When Bi3ZrNbO9 [P21] is calculated with r2SCAN, the single-crystal elastic constant C44 is 47.5 GPa, the single-crystal elastic constant C55 is 59.6 GPa, the single-crystal elastic constant C66 is 62.5 GPa, the single-crystal elastic constant C15 is -1.2 GPa, the single-crystal elastic constant C25 is 0.0 GPa and the single-crystal elastic constant C35 is -3.7 GPa. We ran r2SCAN on BiGaO3 [Cm] (remark: elastically unstable) and found that its single-crystal elastic constant C46 is 29.8 GPa. We ran r2SCAN with HSE06 band edges on Sb replacing Ge (Sb_Ge) in Cu2CdGeSe3S [Cm] and found that its (0/1+) defect level above the top of the valence band is 0.77 eV and its (0/1+) defect level below the bottom of the conduction band is 0.25 eV. We ran r2SCAN on KYbP3O9 [P-6c2] and found that its enthalpy of formation is -2.59 eV/atom.